Computed values

crystal & space group & theory & remark & result \\
\hline
HfMoP & P-62m & PBEsol & - & conventional cell volume 137.8 Å³; number of atoms in the cell 9; volume per atom 15.31 Å³ \\
NaCl-type HoP & - & PBEsol & not the ground state & conventional cell volume (8 atoms) 170.5 Å³; volume per atom 21.32 Å³ \\
CsKRbIrH6 & No. 216 & BEEF-vdW & - & unit cell volume (40 atoms) 703.3 Å³ \\
AgCo2Ni & No. 139 & PBE & - & unit-cell volume 101.0 Å³; number of formula units Z 2 \\
UPtGa5 & No. 123 & SevenNet-l3i5 (machine-learned potential) & - & unit cell volume 130.6 Å³; number of atoms in the cell 7 \\
Zr2Ta3Ir & No. 166 & MS-PBEl & - & volume of the conventional unit cell (hexagonal axes) 343.9 Å³; number of atoms in the cell 18; volume per atom 19.11 Å³ \\
L12 Pt3In & Pm-3m & r²SCAN+D3(BJ)+SOC & - & cell volume V (Z = 1) 63.69 Å³ \\
Au2SiPSb & No. 38 & PBEsol & - & volume of the conventional unit cell 424.0 Å³; number of formula units Z 4 \\
NiCu2O4 & No. 88 & PET-OMAD-S (machine-learned potential) & - & conventional cell volume (Z = 4) 265.6 Å³ \\
Ti3ZnN & No. 127 & r2SCAN & - & volume of the conventional unit cell 136.3 Å³; number of atoms in the cell 10; volume per atom 13.63 Å³ \\
Fe2P-type Pt2Ge & - & r2SCAN & - & unit cell volume (9 atoms) 139.3 Å³ \\
MgCu2SiSe4 & No. 121 & PET-OMat-S (machine-learned potential) & - & cell volume V 359.6 Å³; number of atoms in the cell 16 \\
chalcopyrite MgSiN2 & - & MACE-MPA-0 (machine-learned potential) & - & unit-cell volume 173.1 Å³; number of atoms in the cell 16 \\
SnOF2 & No. 15 & r²SCAN+rVV10 & - & cell volume V (Z = 4) 210.2 Å³ \\
BaMg2As2O8 & No. 148 & r²SCAN+D4 & - & volume of the conventional unit cell (hexagonal axes) 499.9 Å³; number of atoms in the cell 39 \\
YScAl2N4 & P2/m & PBE & - & cell volume (Z = 1) 86.96 Å³ \\
Co7TaO12 & No. 1 & r²SCAN+U & - & conventional cell volume (Z = 1) 196.0 Å³ \\
HgTiCO & No. 156 & PBEsol & - & unit-cell volume (Z = 1) 59.34 Å³ \\
Nb6CoRh & Pm-3 & PET-OMat-S (machine-learned potential) & - & unit cell volume (8 atoms) 135.5 Å³ \\
FrLiHgS2 & No. 119 & PET-MAD-S 1.6+D3(BJ) (machine-learned potential) & - & unit-cell volume 267.9 Å³; number of atoms in the cell 10 \\
SrMg2Bi2 & No. 69 & HSE06 & - & unit cell volume 620.2 Å³; number of atoms in the cell 20; volume per atom 31.01 Å³ \\
InBAl2N4 & Pm & PBE & - & unit cell volume (Z = 1) 85.04 Å³ \\
CsRbRuCl4Br2 & No. 119 & LDA & - & volume of the conventional unit cell 473.7 Å³; number of formula units Z 2 \\
La2Ni2In & No. 127 & r2SCAN & - & unit cell volume (Z = 2) 225.0 Å³ \\